DFT results

When Sc6Cr8Rh7Ga8 [Fm-3m] is calculated with GGA-PBE, the conventional cell volume is 1843 Å³ and the number of formula units Z is 4.
When BaPdGe2 [R-3m] is calculated with r²SCAN, the volume of the conventional unit cell (hexagonal axes) is 286.9 Å³ and the number of formula units Z is 3.
When MgHgSe2 [P-4m2] is calculated with GGA-PBE, the cell volume V is 115.0 Å³, the number of formula units Z is 1 and the volume per atom is 28.76 Å³.
When Ge3C [Imm2] is calculated with vdW-DF-cx, the unit cell volume is 281.2 Å³, the number of atoms in the cell is 16 and the volume per atom is 17.57 Å³.